VASP (PBEsol) gives 4H-SiC, doped with 10^19.5 cm⁻³ Zn and 10^19.5 cm⁻³ Sn, grown at 2175 °C with anion share 1 an acceptor ionisation energy of 0.367 eV and a dopant supersaturation of 1.23 eV.
Our DFT code (r2SCAN) gives GaAs, doped with 10^16.2 cm⁻³ Mg, grown at 900 °C with anion share 0 an acceptor ionisation energy of 0.0208 eV and a dopant supersaturation of -0.926 eV.
HSE (33% exact exchange) with PBEsol spin-orbit shift gives Li-doped (10^19.3 cm⁻³) ZnTe alloyed with 10% CdTe and grown at 1000 °C with an anion share of 0.9 an acceptor ionisation energy of 0.0452 eV.
VASP (PBEsol with hybrid band edges) gives GaN, doped with 10^15.7 cm⁻³ Mg, grown at 950 °C with anion share 1 and 10^0 bar of hydrogen, annealed at 850 °C (remark: hydrogen from H2 or its compound with the anion, whichever gives it the lower chemical potential) an acceptor ionisation energy of 0.529 eV.
HSE (25% exact exchange in Si, 33% in Ge) gives silicon containing 10^19.4 boron atoms per cm³ and grown at 1200 °C an acceptor ionisation energy of 0.0283 eV.
VASP (PBEsol with hybrid band edges) gives WSe2:Ti (N_Ti = 10^18 cm⁻³, T_growth = 1100 °C, anion share = 0.1) an acceptor ionisation energy of 0.320 eV, a log10 of the solid solubility limit in atoms/cm³ of 19.21 and a dopant supersaturation of -0.478 eV.
Our DFT code (r2SCAN) gives Be-doped (10^19.25 cm⁻³) BAs alloyed with 35% BP and grown at 900 °C with an anion share of 0.35 an acceptor ionisation energy of 0.0556 eV, a log10 of the solid solubility limit in atoms/cm³ of 19.30 and a dopant supersaturation of -0.0231 eV.
HSE (33% exchange) with PBEsol spin-orbit shift predicts that ZnTe, doped with 10^17.05 cm⁻³ P, grown at 900 °C with anion share 0.4 and 10^0 bar of hydrogen, annealed at 400 °C has an acceptor ionisation energy of 0.0447 eV.
HSE (25% exact exchange in Si, 33% in Ge) gives SiGe grown at 900 °C with 47% Ge and Ga doping of 10^19.5 cm⁻³ an acceptor ionisation energy of 0.0318 eV.
VASP (PBEsol with hybrid band edges) gives a crystal of ZnO grown under hydrogen at 10^0 bar, anion share 1 and a temperature of 1300 °C, with lithium doping of 10^20.3 per cm³ (remark: hydrogen from H2 or its compound with the anion, whichever gives it the lower chemical potential) an acceptor ionisation energy of 0.400 eV.
Our DFT code (r2SCAN) gives as-grown diamond (C) with 10^18.5 cm⁻³ Be doping (growth temperature 1500 °C) an acceptor ionisation energy of 0.826 eV and a dopant supersaturation of 3.33 eV.
HSE (33% exact exchange) with charged-cell correction gives GaP:Mg (N_Mg = 10^16.8 cm⁻³, T_growth = 850 °C, anion share = 0.8) an acceptor ionisation energy of 0.0392 eV.